r2SCAN gives Mg3ZnAl3Ge2 (P31m) a density of states within about 0.4 eV of the Fermi level of 0.263 states/eV per atom.

HSE06 gives a (110)-oriented surface of Pt5 Ti4 Zn1 (P4/mmm) (slab thickness = 7.9 Å) a work function of 4.30 eV.